DFT results

1. CoNi2OsRh2Pt4 (space group P4mm): r2SCAN cell volume V (10 atoms) 135.9 Å³